First-principles data

orthorhombic FeAs$_{2}$ (space group Pnnm, orthorhombic) | PBE | volume of the conventional unit cell 92.85 Å³ | number of formula units Z 2
tetragonal SrPdTe (space group I4$_{1}$md, tetragonal) | PET-OMAD-S (machine-learned potential) | volume of the conventional unit cell (Z = 4) 317.7 Å³
rutile RuO$_{2}$ | r2SCAN | volume of the conventional unit cell (Z = 2) 62.88 Å³ | volume per atom 10.48 Å³
cubic Ir$_{7}$Hg (space group Fm-3m, cubic) | PET-OMAD-S (machine-learned potential) | volume of the conventional unit cell 469.3 Å³ | number of formula units Z 4
La6Ge2AsTe3 (space group C2/m) | r2SCAN+rVV10 | volume of the conventional unit cell 772.1 Å³ | number of atoms in the cell 24
cubic Tl$_{2}$O$_{3}$ (space group Ia-3, cubic) | r2SCAN | volume of the conventional unit cell (80 atoms) 1198 Å³ | volume per atom 14.98 Å³
orthorhombic ZrNb$_{2}$C$_{2}$ (space group Immm, orthorhombic) | MS1 | volume of the conventional unit cell (Z = 2) 140.9 Å³
rhombohedral Ag$_{3}$AsSe$_{3}$ (space group R3c, rhombohedral) | PBE | volume of the conventional unit cell (hexagonal axes) 1048 Å³ | number of formula units Z 6 | volume per atom 24.96 Å³
rhombohedral LiSc$_{2}$TaO$_{6}$ (space group R3, rhombohedral) | r2SCAN | volume of the conventional unit cell (hexagonal axes) 345.9 Å³ | number of atoms in the cell 30
rhombohedral Hf$_{2}$MoAl$_{3}$ (space group R-3m, rhombohedral) | r2SCAN | volume of the conventional unit cell (hexagonal axes) 313.8 Å³ | number of formula units Z 3
triclinic K$_{2}$MnP$_{2}$O$_{7}$ (space group P1, triclinic) | r2SCAN+U | volume of the conventional unit cell 188.9 Å³ | number of atoms in the cell 12
CaMgZn2Al (space group I-4m2) | SG4 | volume of the conventional unit cell 203.4 Å³ | number of atoms in the cell 10